Q: What does r²SCAN+U+rVV10 give for CuSO4 (space group Pban, no. 50)?
A: The distance to the convex hull is 89 meV atom⁻¹ and the theoretical density is 3.86 g/cm³.
Experimentally, CuSO4 (chalcocyanite, Pnma) has a density of 3.89 g/cm³ (calculated from the cell, X-ray cell).

Task: estimate the r²SCAN+rVV10 result for Ba3Ga2Te6 (space group C2/c, no. 15).
Answer: formation energy -1.32 eV per atom

Task: estimate the r2SCAN result for Hf2NbMn8Al (space group P3m1, no. 156).
Answer: DOS(EF) (with SOC) 0.73 per eV per atom and cohesive energy per atom with spin-orbit coupling (SOC) 4.13 eV per atom

Task: estimate the r2SCAN result for SrAu2F12 (space group P-4m2, no. 115).
Answer: refractive index n⊥ for polarisation normal to c 1.570 and n (E ∥ c) 1.581

Task: estimate the r2SCAN result for Ta3CP (space group Cmcm, no. 63).
Answer: formation energy -0.76 eV per atom

Q: What does r2SCAN give for PrGdV2O8 (space group I-4m2)?
A: The electron effective mass m* is 1.20 m_0.

Q: What does r²SCAN+rVV10 give for a (1 3 1) slab of Sc6Bi5Te (space group C2/m, no. 12)?
A: The vacuum work function is 3.91 eV.

Task: estimate the r²SCAN+rVV10 result for Tm2Te5 (space group Cmcm, no. 63).
Answer: stiffness coefficient c11 105 GPa, stiffness coefficient c12 15.4 GPa, stiffness coefficient c13 73.8 GPa, stiffness coefficient c22 77.8 GPa, stiffness coefficient c23 16.0 GPa and stiffness coefficient c33 105 GPa

Q: What does r²SCAN+rVV10 give for Rb3Cu3As2 (space group R-3m)?
A: The ratio of bulk modulus to shear modulus is 2.42, the longitudinal wave speed cL is 2.99 km/s, the transverse sound velocity is 1.54 km/s, the average elastic wave velocity vm is 1.73 km/s, the characteristic Debye temperature Θ is 173 K and the κ_min is 0.38 W m⁻¹ K⁻¹.

Q: What does r2SCAN give for BaMg6Ge2 (space group P4/mmm, no. 123)?
A: The first-neighbor distance r(Ge–Ge) is 2.75 Å, the nearest-neighbour bond length d(Mg–Ge) is 2.77 Å, the first-neighbor distance r(Mg–Mg) is 3.18 Å and the nearest-neighbour bond length d(Ba–Ge) is 3.52 Å.

Q: What does r²SCAN+rVV10 give for C2H7NS (space group Cc, no. 9)?
A: The theoretical density is 1.25 g/cm³, the decomposition energy (negative if stable) is 78 meV atom⁻¹ and the cohesive energy is 3.80 eV per atom.

Q: What does PBEsol give for CsBaSb (space group P63/mmc, no. 194)?
A: The hole effective mass (harmonic mean over directions) is 0.134 m_0, the VRH shear modulus G is 16.31 GPa, the aggregate Young's modulus Y (VRH) is 39.71 GPa, the elastic stiffness constant C11 is 47.16 GPa, the elastic stiffness constant C12 is 18.26 GPa and the elastic stiffness constant C13 is 10.70 GPa.

Q: What does HSE06 with spin–orbit coupling give for valence-band holes in NaCa2IO6 (space group P21/c, no. 14) (remark: The holes are so heavy that they may hop rather than move in bands, which the calculation assumes)?
A: The maximum power factor per unit relaxation time (PF/τ) at 300 K is 8.5 ×10¹⁰ W/(m K² s), the maximum power factor per unit relaxation time (PF/τ) at 600 K is 6.2 ×10¹⁰ W/(m K² s) and the maximum power factor per unit relaxation time (PF/τ) at 900 K is 5.6 ×10¹⁰ W/(m K² s).

Task: estimate the r2SCAN result for SrYIn (space group I4/mmm, no. 139).
Answer: L* value 80, CIE 1976 a* coordinate 0.00, b* value 13 and C* value in CIELAB color space 13

Task: estimate the r²SCAN+rVV10 result for KNaIn2Br4 (space group P2/m).
Answer: formation energy -1.25 eV per atom

Q: What does r2SCAN give for Sr2ZrIrO6 (space group I4/m)?
A: The nearest-neighbour bond length d(Ir–O) is 1.99 Å, the nearest-neighbour bond length d(Zr–O) is 2.07 Å and the nearest-neighbour bond length d(Sr–O) is 2.64 Å.

Q: What does r2SCAN give for ScAu4In (space group Cmmm, no. 65)?
A: The interband imaginary permittivity ε″ at 3 eV is 15 and the interband imaginary permittivity ε″ at 5 eV is 7.8.

Q: What does HISS give for a (0 1 0) slab of YAsS (space group Pnma, no. 62) (7.5 Å thick)?
A: The theoretical band gap is 1.16 eV.

Q: What does r2SCAN give for Sc5MnIr6 (space group Immm)?
A: The net magnetic moment μ is 0.38 μB per atom.

Q: What does r²SCAN+rVV10 give for CoFeS2 (space group Aem2) (at 300 K)?
A: The frequency ω at which the normalized cumulative κL reaches 50% is 53 cm⁻¹ and the frequency ω at which the normalized cumulative κL reaches 90% is 112 cm⁻¹.

Q: What does r2SCAN give for Sc3OsC3 (space group Cmcm, no. 63)?
A: The average interband ε₂ between 800 and 2500 nm is 22.

Q: What does r²SCAN+rVV10 give for BaAgAs (space group P63/mmc, no. 194)?
A: The Bader volume averaged over Ba sites is 26.8 Å³, the Bader volume averaged over Ag sites is 24.1 Å³ and the Bader volume averaged over As sites is 31.1 Å³.

Task: estimate the r2SCAN result for CdGeAsP (space group I212121).
Answer: mean Bader effective charge QB of Cd 0.60 e, mean Bader effective charge QB of Ge 0.66 e, mean Bader effective charge QB of As -0.55 e and mean Bader effective charge QB of P -0.71 e

Task: estimate the r2SCAN result for Ba2FeLi (space group R3m, no. 160).
Answer: largest single-site spin moment (m_max) 3.184 Bohr magnetons